DFT results

1. orthorhombic CaZnSe2 (space group Pmn2_1, No. 31): r²SCAN+rVV10 lattice thermal conductivity along a at 300 K by the Boltzmann equation in r2SCAN 3.84 W/(m K), lattice thermal conductivity along b at 300 K by the Boltzmann equation in r2SCAN 2.45 W/(m K), lattice thermal conductivity along c at 300 K by the Boltzmann equation in r2SCAN 2.51 W/(m K), free path beyond which half of the heat is carried at 300 K by the Boltzmann equation in r2SCAN 17.4 nm, mean lattice thermal conductivity with one isotope of each element at 300 K by the Boltzmann equation in r2SCAN 2.98 W/(m K), share of the heat-carrying phonons' scattering that is by four-phonon collisions at 300 K by the Boltzmann equation in r2SCAN 9.0 %
2. Sm4PdO7 (space group P-1): DFT (r2SCAN) lattice thermal conductivity along a at 300 K by the Boltzmann equation in r2SCAN 4.14 W/(m K), lattice thermal conductivity along b at 300 K by the Boltzmann equation in r2SCAN 3.53 W/(m K), lattice thermal conductivity along c at 300 K by the Boltzmann equation in r2SCAN 4.15 W/(m K), free path beyond which half of the heat is carried at 300 K by the Boltzmann equation in r2SCAN 60.2 nm, mean lattice thermal conductivity with one isotope of each element at 300 K by the Boltzmann equation in r2SCAN 3.99 W/(m K), share of the heat-carrying phonons' scattering that is by four-phonon collisions at 300 K by the Boltzmann equation in r2SCAN 6.9 %